Simulation summary

| compound | symmetry | case | functional | remark | result |
|---|---|---|---|---|---|
| MgVO$_3$ | Cmcm | Mo dopant on a vanadium site ($\mathrm{Mo_{V}}$), site fraction 1/6 | DFT-PBEsol | - | substitution energy 2.69 eV |
| Co$_6$NiGe$_2$Si$_2$ | P3m1 | - | mBEEF | doubtful: it includes the strain energy of another functional's geometry | formation energy -0.28 eV per atom |
| tetragonal SiS$_2$ | I$\bar{4}$2d | interstitial Si ($\mathrm{Si_{i}}$), in the growth limit that most favours this defect | r²SCAN with HSE06 band edges | - | formation energy with Fermi level at valence band top (charge -2) 9.34 eV; formation energy with Fermi level at valence band top (charge -3) 14.27 eV |
| MgHfAg4 | Cmmm | - | DFT-r2SCAN | - | lattice constant a 4.904 Å; lattice constant b 8.911 Å; lattice constant c 4.932 Å; density 9.775 g/cm³; mean distance to the nearest neighbour 2.865 Å; shortest distance from Hf to its first shell of neighbours 2.866 Å |
| L10 CoPd | - | - | EAM (force field) | - | lowest optical phonon at the zone centre (negative if imaginary) 178.7 cm⁻¹ |
| Hf$_6$AuGa | Pm$\bar{3}$ | - | DFT-r2SCAN | - | magnetisation 0.028 T; spin polarisation at Fermi level -11 % |
| C$_7$H$_5$ONS | P2$_1$ | - | r²SCAN+rVV10 | - | electron mass (at 3° from a) 3.4 m_e; electron mass (along b) 7.1 m_e; electron mass (at 3° from the normal to the ab plane) 7.8 m_e |
| Rb$_2$MgHf$_2$Se$_6$ | C2/m | - | r²SCAN+rVV10 | - | field gradient Vzz (Rb) -6.05 ×10²¹ V/m²; field gradient's asymmetry (Rb) 0.09; quadrupole coupling size (Rb) 19.5 MHz; highest NQR line (Rb) 9.78 MHz; field gradient Vzz (Mg) -0.139 ×10²¹ V/m²; field gradient's asymmetry (Mg) 0.42 |
| Mn$_2$FeCoC$_4$ | I$\bar{4}$ | -3.6% uniaxial deformation along [001] | DFT-HSE06 | doubtful | energy relative to the unstrained cell 4.420 meV/atom; uniaxial stress, positive in tension -3.785 GPa |
| AlB2-type CaSi2 | P6/mmm | (11-21) surface | DFT-r2SCAN | perhaps lowered by a distortion | surface energy 0.47 J/m² |
| MgMnF4 | Cmmm | - | r²SCAN+U | - | nearest neighbours (Mg–F) 1.97 Å; nearest neighbours (Mn–F) 2.11 Å |
| La2Ti2O7 | P21 | La on Ti's site, site 2a at 0.47 0.09 0.38 | r²SCAN with HSE06 band edges | further charges may be stable | transition level above valence band (+3/+1) 0.68 eV; transition level below conduction band (+3/+1) 3.80 eV; transition level above valence band (+1/-1) 1.56 eV; transition level below conduction band (+1/-1) 2.92 eV |
| LiTlPu$_2$O$_8$ | Cmmm | - | r²SCAN shifted to the HSE06 gap | - | refractive index at long wavelengths 2.37; electronic permittivity 5.62; refractive index at 589 nm 2.75; birefringence at long wavelengths 0.610; birefringence at 589 nm 1.313; onset of direct absorption at 1 per μm 2.47 eV |
| Li4CrO(PO4)2 | P-1 | - | r²SCAN+U | - | mean Bader charge (Li) 0.91 e; mean Bader charge (Cr) 2.13 e; mean Bader charge (P) 3.87 e; mean Bader charge (O) -1.50 e |
| Y$_2$Pt$_3$InGa$_4$ | P$\bar{4}$m2 | - | DFT-r2SCAN | - | reflectance (450 nm) 44 %; reflectance (550 nm) 49 %; reflectance (633 nm) 53 %; reflectance (650 nm) 54 % |
| Cs$_3$NaNp$_2$O$_9$ | P$\bar{3}$m1 | - | DFT-HSE06 | - | computed band gap 2.78 eV |
| TlThBr5 | Immm | - | r²SCAN+rVV10 | - | mean Bader charge (Tl) 0.76 e; mean Bader charge (Th) 2.46 e; mean Bader charge (Br) -0.64 e |
| Al4NPAs2 | I-42m | - | DFT-PBEsol | - | electron effective mass 0.19 electron masses |
| ordered Ga$_{0.5}$Al$_{0.5}$P | I$\bar{4}$2d | P on the Al site ($\mathrm{P_{Al}}$), in the growth limit that most favours this defect | r²SCAN with HSE06 band edges | - | formation energy with Fermi level at valence band top (charge +2) -0.59 eV; formation energy with Fermi level at valence band top (charge +1) 0.52 eV; formation energy with Fermi level at valence band top (charge 0) 2.03 eV; formation energy with Fermi level at valence band top (charge -1) 4.08 eV; formation energy with Fermi level at valence band top (charge -2) 6.60 eV |
| LiMnC | Pbcm | double counting: fixed, bands: pbesol, kelvin: 600 | PBEsol+DMFT at 600 K with a fixed double counting, paramagnetic | - | paramagnet's gap by DMFT 0.0 eV; mass enhancement by DMFT 2.52; electronic heat capacity coefficient γ by DMFT, per formula unit 23.1 mJ/(mol K²); paramagnet's largest lasting local moment along one axis by DMFT 1.07 μB; largest instantaneous local moment along one axis by DMFT 2.18 μB |
| BaIn$_2$As$_2$ | P2/m | - | r²SCAN+rVV10 | - | vibrational free energy (50 K) 21 meV/atom; vibrational free energy (100 K) 15 meV/atom; vibrational free energy (200 K) -11 meV/atom; vibrational free energy (298 K) -49 meV/atom; vibrational free energy (600 K) -209 meV/atom; vibrational free energy (1000 K) -481 meV/atom |
| Nb2IrAl3 | P63/mmc | - | r²SCAN+SOC | - | volume 15.4 Å³ per atom |
| LuNbO$_4$ | P2/c | Nb on the Lu site ($\mathrm{Nb_{Lu}}$), in the growth limit that most favours this defect | r²SCAN with HSE06 band edges | - | formation energy with Fermi level at valence band top (charge +2) -5.86 eV; formation energy with Fermi level at valence band top (charge -1) 5.67 eV |
| PbMg$_4$SSe$_4$ | R3m | - | MACE-MPA-0 (machine-learned potential) | - | elastic constant C44 38.41 GPa; Poisson's ratio (Hill average) 0.254; longitudinal speed of sound in a polycrystal 4.625 km/s; transverse speed of sound in a polycrystal 2.654 km/s; elastic Debye temperature 313.2 K |